Computed values

compound & space group & method & remark & result \\
\hline
TaNa$_{2}$CsSe$_{3}$S & Cm, No. 8 & r²SCAN & - & conventional cell volume 515.3 Å³; number of formula units Z 2; volume per atom 32.21 Å³ \\
NdRhSi3 & I4mm & SevenNet-l3i5 (machine-learned potential) & - & unit cell volume (Z = 2) 177.7 Å³ \\
NiMgO$_{3}$ & R$\bar{3}$, No. 148 & r2SCAN+U & - & cell volume V (hexagonal axes) 278.7 Å³; number of formula units Z 6; volume per atom 9.290 Å³ \\
ScMg$_{2}$SbO$_{6}$ & R3, No. 146 & r²SCAN & - & volume of the unit cell (hexagonal axes, Z = 3) 329.4 Å³; volume per atom 10.98 Å³ \\
RuOF$_{2}$ & C2/c, No. 15 & r²SCAN & - & volume of the unit cell (Z = 4) 199.2 Å³ \\
WOs2Ni & P4/mmm & GGA-PBEsol & - & unit-cell volume (Z = 1) 53.90 Å³ \\
Ag$_{8}$Ge & C2/m, No. 12 & GGA-PBEsol & - & cell volume 300.4 Å³; number of formula units Z 2 \\
VZrHfN$_{3}$ & Imm2, No. 44 & r²SCAN & - & cell volume 134.3 Å³; number of atoms in the cell 12 \\
Sn3Te2Se & P-3m1 & r2SCAN+rVV10 & - & unit-cell volume (6 atoms) 179.4 Å³ \\
V2MnIr9 & P4/mmm & SevenNet-0 (machine-learned potential) & not the ground state & volume of the conventional unit cell (12 atoms) 168.6 Å³ \\
full-Heusler MnRh$_{2}$Ge & - & r²SCAN & - & cell volume (Z = 4) 220.0 Å³ \\
ZnSc$_{3}$N & Cmcm, No. 63 & r²SCAN & - & unit cell volume (Z = 4) 338.2 Å³ \\
NaCs$_{2}$SbBr$_{6}$ & Fm$\bar{3}$m, No. 225 & PET-MAD-S 1.6+D3(BJ) (machine-learned potential) & - & unit cell volume 1427 Å³; number of atoms in the cell 40 \\
LaLi3Al2 & P6/mmm & MACE-MPA-0 (machine-learned potential) & - & unit-cell volume (Z = 1) 124.2 Å³ \\
SnO & Pmn2$_{1}$, No. 31 & rev-vdW-DF2 & - & cell volume 81.00 Å³; number of formula units Z 2 \\
Cr$_{2}$VB$_{4}$ & Immm, No. 71 & r²SCAN & - & unit cell volume (Z = 2) 114.4 Å³ \\
BaCu2S2 & I4/mmm & r²SCAN & - & unit cell volume (10 atoms) 191.1 Å³ \\
Ti$_{2}$SrBaO$_{6}$ & Fm$\bar{3}$m, No. 225 & GGA-PBEsol & - & conventional cell volume 490.2 Å³; number of atoms in the cell 40; volume per atom 12.26 Å³ \\
Zr$_{6}$TaIn$_{3}$C$_{6}$Bi$_{2}$ & P3m1, No. 156 & r2SCAN+rVV10 & - & volume of the unit cell (Z = 1) 314.6 Å³ \\
TaPtZn2 & P4mm & PET-OMat-S (machine-learned potential) & - & unit-cell volume 61.76 Å³; number of formula units Z 1 \\
YPtCd & I4mm & GGA-PBEsol & - & unit cell volume 122.5 Å³; number of atoms in the cell 6; volume per atom 20.41 Å³ \\
Nb$_{2}$NaLiSe$_{6}$ & Amm2, No. 38 & GGA-PBEsol & - & unit-cell volume 637.2 Å³; number of formula units Z 2 \\
Ga$_{3}$ZnNi$_{4}$Sc$_{2}$ & P$\bar{4}$m2, No. 115 & r²SCAN & - & unit cell volume (10 atoms) 146.8 Å³; volume per atom 14.68 Å³ \\
Ti2VO5 & C2/c & HSE & - & cell volume V (32 atoms) 339.2 Å³; volume per atom 10.60 Å³ \\
Zn$_{2}$CuIrY$_{4}$ & R$\bar{3}$m, No. 166 & GGA-PBEsol & - & cell volume V (hexagonal axes, 24 atoms) 495.8 Å³; volume per atom 20.66 Å³ \\
AcNaTe$_{2}$ & R$\bar{3}$m, No. 166 & HSE & - & cell volume (hexagonal axes) 445.4 Å³; number of formula units Z 3 \\
Pt$_{3}$NbS$_{3}$Se$_{5}$ & P3m1, No. 156 & rVV10 & - & unit cell volume (12 atoms) 257.0 Å³ \\
Hg4SeTe3 & P-43m & Stillinger-Weber (force field) & - & unit cell volume 258.0 Å³; number of atoms in the cell 8; volume per atom 32.25 Å³ \\
GaBNP & P$\bar{6}$m2, No. 187 & PBE+D3 & - & conventional cell volume 62.36 Å³; number of atoms in the cell 4 \\
Hf$_{5}$Si$_{3}$ & P6$_{3}$/mcm, No. 193 & r2SCAN+rVV10 & - & cell volume V (16 atoms) 291.0 Å³; volume per atom 18.19 Å³ \\
Ga$_{2}$CuAsS$_{2}$ & I$\bar{4}$m2, No. 119 & HSE & - & volume of the conventional unit cell 243.2 Å³; number of formula units Z 2 \\
ordered GaP$_{0.25}$As$_{0.75}$ & Pm, No. 6 & PET-OMAD-S (machine-learned potential) & - & cell volume V 176.2 Å³; number of atoms in the cell 8 \\